r2SCAN+rVV10 run on CdPb2O2Cl2 [C2/m, no. 12], (20-3) surface plane, top layer Cl, then Pb, Cd and O, from the bulk band edges finished: VBM depth below vacuum = 6.2 eV
DFT-r2SCAN run on Dy2Pt7In16 [Cmmm] finished: average interband ε₂ between 800 and 2500 nm = 36
DFT-r2SCAN run on Hf3Pt4Bi4 [I-42m] finished: electron band mass = 0.24 mₑ
r2SCAN+rVV10 shifted to the HSE06 gap run on Na4CaSi2Te6 [C2] finished: computed absorption edge offset above Eg = 0.31 eV, optical absorption edge at 10 μm⁻¹ (direct transitions only) = 3.29 eV, α_direct at λ = 589 nm = 0.00 per μm, ideal solar cell efficiency η (thickness L = 0.5 μm, direct absorption) = 4.6 %
DFT-r2SCAN run on SnYLa [I4/mmm, no. 139] finished: atomic volume = 33 A^3/atom
DFT-r2SCAN run on Zn5AuY6 [Cmmm, no. 65] finished: λ_dip (reflectance) = 400 nm, dip reflectance = 45 %
PET-OMat-S (machine-learned potential) run on Cr2TaMoC4 [Cm] finished: bulk modulus = 318 GPa
r2SCAN with spin–orbit coupling run on MoCrRhIr [Pmmm] finished: Cr orbital magnetic moment (spin quantization axis along b) = 0.023 μB, Rh orbital magnetic moment (spin quantization axis along b) = 0.011 μB
r2SCAN+rVV10 with HSE06 band edges run on SnZnBaS4 [Fdd2, no. 43], nickel at the tin position (NiSn), site multiplicity 16, Wyckoff letter b, coordinates 0.07, 0.38, 0.29 (remark: further charges may be stable) finished: ZPL (e⁻ capture at q = 0) = 2.20 eV, lattice relaxation energy for electron capture by the 0 charge state = 0.56 eV, mean phonon energy ħω for electron capture at q = 0 = 34 meV, lower bound on the Huang–Rhys factor S for electron capture in charge state 0 = 16.8, classical barrier for electron capture by multiphonon emission at a center of charge 0 = 1.19 eV, emission peak energy for radiative electron capture in charge state 0 = 1.64 eV
r2SCAN with hybrid band edges run on a-Sm0.9Nb0.1O1.6/GaN stack (remark: a learned potential made the glass; 4f levels left out) finished: valence band offset of GaN with respect to Sm0.9Nb0.1O1.6 = 0.943 eV
r2SCAN+rVV10 run on InSiS3 [C2/m] finished: In-projected ⟨ωph⟩ = 107 cm-1, Si-projected ⟨ωph⟩ = 374 cm-1, S-projected ⟨ωph⟩ = 252 cm-1
rSCAN run on MgSbSe2I [C2/m, no. 12], (100) surface plane, 19.8 Å thick (remark: doubtful: it includes the strain energy of another functional's geometry) finished: surface energy σ = 0.2 J/m²